r²SCAN+rVV10 predicts that C8H16N4S2 (P-1, #2) has an electron density of states mass of 6.8 m_e, an effective density of conduction states at 300 K of 4.4e+20 per cm³, a distance to the next conduction band of 0.15 eV, a hole mass of 3.8 m_e, a hole density of states mass of 7.6 m_e and an effective density of valence states at 300 K of 5.3e+20 per cm³.

r²SCAN+rVV10 predicts that K3Mg2PaSe6 (potassium magnesium protactinium selenide) (C2/m, #12) has an electron density of states mass of 26 m_e, an effective density of conduction states at 300 K of 3.4e+21 per cm³, a distance to the next conduction band of 0.16 eV, a hole mass of 1.3 m_e, a hole density of states mass of 2.8 m_e and an effective density of valence states at 300 K of 1.2e+20 per cm³.

DFT-r2SCAN predicts that CaSn(OH)2Br2 (P3m1, #156) has an electron density of states mass of 0.47 m_e, an effective density of conduction states at 300 K of 8.1e+18 per cm³, a distance to the next conduction band of 2.16 eV, a hole mass of 1.8 m_e, a hole density of states mass of 4.0 m_e and an effective density of valence states at 300 K of 2e+20 per cm³.

r²SCAN+rVV10 predicts that NaPb2PuCl8 (P2/m) has an electron density of states mass of 9.8 m_e, an effective density of conduction states at 300 K of 7.7e+20 per cm³, a distance to the next conduction band of its spin of 0.02 eV, a distance to the conduction bottom of the other spin of 1.48 eV, a hole density of states mass of 21 m_e and an effective density of valence states at 300 K of 2.4e+21 per cm³.

r²SCAN+U gives CdVO3 (Pnma) an electron density of states mass of 4.5 m_e, an effective density of conduction states at 300 K of 2.4e+20 per cm³, a distance to the next conduction band of its spin of 0.00 eV, a distance to the conduction bottom of the other spin of 0.53 eV, a hole mass of 2.6 m_e and a hole density of states mass of 1.8 m_e.

r²SCAN+rVV10 gives Na3Sr3SbP2 (P-62m, #189) an electron density of states mass of 0.35 m_e, an effective density of conduction states at 300 K of 5.3e+18 per cm³, a distance to the next conduction band of 0.45 eV, a hole mass of 0.62 m_e, a hole density of states mass of 1.0 m_e and an effective density of valence states at 300 K of 2.5e+19 per cm³.

r²SCAN+rVV10 predicts that Cd4MnTe4Se (I-4, #82) has an electron density of states mass of 0.15 m_e, an effective density of conduction states at 300 K of 1.4e+18 per cm³, a distance to the next conduction band of its spin of 0.76 eV, a hole mass of 0.98 m_e, a hole density of states mass of 2.4 m_e and an effective density of valence states at 300 K of 9.3e+19 per cm³.

r²SCAN+rVV10 predicts that Ca2MgSbAs (Cmc21) has an electron density of states mass of 0.54 m_e, an effective density of conduction states at 300 K of 9.9e+18 per cm³, a distance to the next conduction band of 0.75 eV, a hole mass of 1.0 m_e, a hole density of states mass of 1.4 m_e and an effective density of valence states at 300 K of 4.1e+19 per cm³.

DFT-r2SCAN predicts that PmCmV2O8 (I-4m2) has an electron density of states mass of 0.69 m_e, an effective density of conduction states at 300 K of 1.4e+19 per cm³, a distance to the next conduction band of its spin of 0.63 eV, a distance to the conduction bottom of the other spin of 0.10 eV, a hole mass of 11 m_e and a hole density of states mass of 9.0 m_e.

DFT-r2SCAN gives BaO6H4 (P1, #1) an electron density of states mass of 1.3 m_e, an effective density of conduction states at 300 K of 3.8e+19 per cm³, a distance to the next conduction band of 0.79 eV, a hole mass of 17 m_e, a hole density of states mass of 17 m_e and an effective density of valence states at 300 K of 1.8e+21 per cm³.

DFT-r2SCAN gives Na4Y3ScO8 (sodium yttrium scandium oxide) (R-3m, #166) an electron density of states mass of 1.1 m_e, an effective density of conduction states at 300 K of 2.8e+19 per cm³, a distance to the next conduction band of 0.18 eV, a hole mass of 3.1 m_e, a hole density of states mass of 9.2 m_e and an effective density of valence states at 300 K of 7e+20 per cm³.

DFT-r2SCAN gives bismuth titanate (C2/m, #12) an electron density of states mass of 1.1 m_e, an effective density of conduction states at 300 K of 2.9e+19 per cm³, a distance to the next conduction band of 0.08 eV, a hole mass of 1.6 m_e, a hole density of states mass of 2.0 m_e and an effective density of valence states at 300 K of 6.9e+19 per cm³.